Simulation summary

According to PBE+U, NaCoGeO4 (space group P6222) (remark: another spin order may be lower) has a net moment of 1.3 μB/formula unit. At the PBE+U level, Ca3CrO4F (space group I4/mcm) shows a total spin moment per formula unit of 0.00 μB. According to PBE, Co2GaSn (space group P4/mmm) (remark: another spin order may be lower) has a net magnetic moment of 1.40 μB per formula unit. At the r2SCAN level, Ca7FeTa32O88 (space group C2) (remark: the magnetic order is undecided) shows a total magnetic moment of 4.00 μB per formula unit. At the r2SCAN level, Am2GeMoO8 (space group I-4) shows a net magnetic moment of 12.0 μB per formula unit. According to r2SCAN, Ti4NbC3N2 (space group R-3m) has a magnetic moment per formula unit of 0.00 μB. At the r2SCAN level, Y4RhSn (space group C2/c) shows a magnetic moment of 0.25 μB/formula unit. According to r2SCAN, La2NbAg (space group P2/c) (remark: the magnetic order is undecided) has a total magnetic moment of 1.18 μB/formula unit. According to PBE, CoNi5Cu2 (space group Pm) (remark: another spin order may be lower) has a net magnetic moment of 4.22 μB/formula unit. At the HSE06 level, AgZn2AlSe4 (space group I-4) shows a magnetic moment of 0.00 μB/formula unit. At the r2SCAN level, Na4U3MoN8 (space group R-3m) shows a net magnetic moment of 0.00 μB/formula unit. According to r2SCAN+U, SrLaFe2O6 (space group P321) has a total magnetic moment per formula unit of 5.67 μB.